Computed values

[r2SCAN+rVV10] orthorhombic SiS2 [Ibam, no. 72]: mean on-site interatomic force constant (IFC) for Si = 324 N/m, mean on-site interatomic force constant (IFC) for S = 186 N/m
[r2SCAN+U] VCaSrF6 [P-31c, no. 163]: root mean square atomic displacement (Sr, ∥ c, 298 K) = 0.091 Å, square root of the mean-square displacement (MSD) of Sr along an axis normal to c at 298 K = 0.107 Å, root mean square atomic displacement (Ca, ∥ c, 298 K) = 0.134 Å, square root of the mean-square displacement (MSD) of Ca along an axis normal to c at 298 K = 0.096 Å, root mean square atomic displacement (V, ∥ c, 298 K) = 0.111 Å, square root of the mean-square displacement (MSD) of V along an axis normal to c at 298 K = 0.088 Å
[r²SCAN] Ti3AlN5 [Cm, no. 8]: formation enthalpy = -1.56 eV/atom
[HSE] a-(MgO)0.57(SiO2)0.43 (remark: a learned potential made the glass): calculated band gap including tail states = 5.367 eV
[r²SCAN] PrPd5Al2 [I4/mmm]: modulus of rigidity = 53 GPa, E = 141 GPa
[r²SCAN] RuIrF6 [P312]: calculated electronic band gap = 0.72 eV
[r²SCAN] V2NiMnO7 [C2, no. 5] (remark: not the ground state): largest on-site spin moment = 4.138 Bohr magnetons
[r2SCAN+rVV10] C14H7NaO8 [P-1, no. 2]: DOS effective mass m*_DOS (holes) = 6.2 mₑ, effective valence band density of states (300 K) = 3.9e+20 cm^-3, VB1–VB2 splitting = 0.12 eV
[r2SCAN+U] V6O13 [Fmmm]: elastic constant C11 = 359 GPa, elastic constant C12 = 161 GPa, elastic constant C13 = 127 GPa, elastic constant C22 = 339 GPa, elastic constant C23 = 103 GPa, elastic constant C33 = 217 GPa
[r²SCAN] InY3 [Immm, no. 71]: mean Bader basin volume V_Bader of Y = 23.7 Å3, mean Bader basin volume V_Bader of In = 42.7 Å3
[r2SCAN+rVV10] Hf2MnTl2Se6 [C2/m, no. 12]: phonon contribution to the Helmholtz free energy (T = 50 K) = 20 meV/atom, phonon contribution to the Helmholtz free energy (T = 100 K) = 12 meV/atom, phonon contribution to the Helmholtz free energy (T = 200 K) = -17 meV/atom, phonon contribution to the Helmholtz free energy (T = 298 K) = -57 meV/atom, phonon contribution to the Helmholtz free energy (T = 600 K) = -226 meV/atom, phonon contribution to the Helmholtz free energy (T = 1000 K) = -509 meV/atom
[SCAN] Ir2ZrSSe5 [Cm, no. 8], 3 GPa: density of electronic states g(E) within roughly 0.2 eV on either side of the Fermi level = 0.462 states/eV per atom
[r²SCAN] SnCr2Tl2S6 [P-31m, no. 162]: absolute local spin moment on Cr including SOC = 2.76 Bohr magnetons
[r2SCAN+rVV10] InSbS2 [R-3m, no. 166]: width of the hyperbolic energy window = 1.05 eV, chroma C* = 7, lightness index L* = 72, CIELAB red–green component = -4, b* component in CIE L*a*b* color space = 6, plasma energy (minimum over polarisation directions) = 1.16 eV
[r2SCAN+rVV10] Mg2I3Br [C2/m]: electric field gradient (EFG) V_zz at bromine nuclei = -6.54 ×10²¹ V/m², asymmetry parameter of the electric field gradient at Br = 0.49, Br quadrupolar coupling constant C_Q (absolute value) = 48.8 MHz, highest Br NQR frequency = 25.3 MHz
[HSE] Co2Ge3O8 [C2/m, no. 12]: magnitude of the largest Co magnetic moment within atomic spheres = 2.57 Bohr magnetons
[r²SCAN] Rh2CrMg [P4/mmm, no. 123]: c12 = 121.3 GPa, c13 = 122.4 GPa, c33 = 197.0 GPa, c44 = 99.00 GPa, largest on-site spin moment = 2.628 Bohr magnetons, ν_VRH = 0.292
[r²SCAN] Ti3SnO8 [P2], at 300 K: median mean free path Λ of thermal energy carriers = 40 nm, median v_g of heat-carrying phonons = 3.8 km/s, κ-weighted median phonon relaxation time = 8.7 ps
[r²SCAN] Fe3Ni2 [R-3m]: real permittivity ε′ at 633 nm = -6.2, imaginary relative permittivity (2nk) at 633 nm = 20
[r²SCAN] RhInLa2O6 [P21/c, no. 14]: bulk elastic modulus = 175 GPa
[r2SCAN + spin-orbit coupling] TiSrTeO6 [P-31c, no. 163]: r2SCAN E_g w/ SOC = 3.16 eV
[r²SCAN] SnCaBa [P4/nmm, no. 129], calculated at 300 K: phonon thermal conductivity in the a direction inside one 100 nm grain = 1.7 W m⁻¹ K⁻¹, intragrain lattice thermal conductivity along b for a grain size of 100 nm = 1.7 W m⁻¹ K⁻¹, grain-interior phonon thermal conductivity parallel to c at 100 nm grain size = 1.3 W m⁻¹ K⁻¹
[r²SCAN] In2AuPt2MgLa3 [Amm2, no. 38]: L* value = 78, a* = -3, CIE 1976 b* coordinate = 6, chroma C* = 7
[r²SCAN] Sc6TeO12 [R-3, no. 148]: magnetization M = 0.00 μ_B/atom